Computed values

Crystal & Space group & Method & Remark & Result \\
\hline
Au₄Sn₂BiSb (gold tin bismuth antimonide) & I-4m2 & rMS-RPBEl & - & formation energy per atom -0.11 eV/atom \\
Pt2Cu4Al & C2/m & EAM (force field) & doubtful: it relaxed to a cell whose proportions differ from the given one's by over 8% & bulk modulus B0 130 GPa \\
YPd5Al2 & I4/mmm & r2SCAN & - & Bader partial charge averaged over Y sites 1.75 e; Bader partial charge averaged over Pd sites -1.13 e; Bader partial charge averaged over Al sites 1.95 e \\
intermetallic Ca₂NiRuSn₄ & Amm2 & r2SCAN & - & DOS at the Fermi level (SOC included) 0.37 per eV per atom \\
Ni3Pt3Al2 & Pmmm & r2SCAN & - & elastic constant C44 130 GPa; elastic constant C55 128 GPa; elastic constant C66 143 GPa \\
Pb₂HfZrO₆ (lead hafnium zirconium oxide) & P4/mmm & evGW0@r2SCAN & - & calculated electronic band gap 2.40 eV \\
Na₄TlCe₃S₈ (sodium thallium cerium sulfide) & R-3m & r2SCAN & - & Tl-6s N(EF) per eV per Tl atom 0.68; Tl-6p N(EF) per eV per Tl atom 0.013; Ce-5d N(EF) per eV per Ce atom 0.083; Ce-4f N(EF) per eV per Ce atom 4.58; S-3p N(EF) per eV per S atom 0.11 \\
MgGa₂Se₄ (magnesium gallium selenide) & I-42m & PBEsol & - & average electron effective mass 0.13 mₑ \\
LaPt2CuSi2 & P-3m1 & HSE06 & doubtful: it includes the strain energy of another functional's geometry & formation energy per atom -0.95 eV/atom \\
Magnéli phase Ti₆O₁₁ & P-1 & r2SCAN+U & - & elastic constant C45 -12.9 GPa; elastic constant C46 -8.3 GPa; elastic constant C56 -8.4 GPa \\
KGdBeF₆ (potassium gadolinium beryllium fluoride) & P2₁/m & r2SCAN & - & average spin moment per Gd atom including induced moments 7 μ_B \\
(211) intermetallic Y₃Cu₂ surface & P4/mbm & r2SCAN & - & E_surf 1.11 J/m^2 \\
AgZnAsO4 & I-4 & r2SCAN & - & average electron effective mass 0.36 mₑ \\
tetragonal scheelite BiVO4 & I41/a & WC & - & calculated electronic band gap 2.08 eV \\
intermetallic Mo₂PtNi & Pmmm & PBEsol & - & resistivity ρ at 300 K 16.5 uOhm cm \\
Cs₃VBr₇ (cesium vanadium bromide) & P4/mbm & r2SCAN+U+rVV10 & - & spontaneous magnetization 0.029 T \\
In₂VAsO₈ & Amm2 & r2SCAN & doubtful: two programs disagree under PBEsol & average distance from As to its 4 nearest neighbors 1.703 Å \\
(10-10) wurtzite magnesium selenide surface & - & r2SCAN+rVV10 & - & E_surf 0.59 J/m^2 \\
Tl₃Ce₃US₈ (thallium cerium uranium sulfide) & R-3m & r2SCAN+rVV10 & - & mean Bader atomic volume of thallium 32.0 Å³; mean Bader atomic volume of cerium 20.6 Å³; mean Bader atomic volume of uranium 19.7 Å³; mean Bader atomic volume of sulfur 31.8 Å³ \\
Sr3Pt2Cu4 & C2/m & r2SCAN & - & occupation n_5d per Pt atom 9.5; occupied Pt 5d band centre relative to EF -2.87 eV; occupation n_3d per Cu atom 9.8; occupied Cu 3d band centre relative to EF -2.75 eV \\
Mg₃CdS₃Se & Cm & PET-OMAD-S (machine-learned potential) & - & bulk modulus B0 54 GPa \\
intermetallic Ni₆CuAl & P4/mmm & r2SCAN & - & occupation n_3d per Ni atom 8.9; occupied Ni 3d band centre relative to EF -2.02 eV; occupation n_3d per Cu atom 9.7; occupied Cu 3d band centre relative to EF -3.07 eV; occupation n_3p per Al atom 2.5; occupied Al 3p band centre relative to EF -4.34 eV \\
germanium/ZnS₀.₅Se₀.₂₅Te₀.₂₅ interface, coherently strained to (110)-oriented Ge & - & HSE06 + SOC & - & valence-band offset (Ge minus ZnS₀.₅Se₀.₂₅Te₀.₂₅) 1.33 eV; calculated Eg(Ge) 0.716 eV; calculated Eg(ZnS₀.₅Se₀.₂₅Te₀.₂₅) 2.17 eV \\
Cd₇ZnTe₈ (cadmium zinc telluride) & F-43m & r2SCAN+rVV10 & - & averaged Cd self-IFC 78 N/m; averaged Zn self-IFC 70 N/m; averaged Te self-IFC 107 N/m \\